Simulation summary

When Cu2SiTeS2 (Cmc2_1) is calculated with r²SCAN, the net magnetization is 0.0 μB/atom.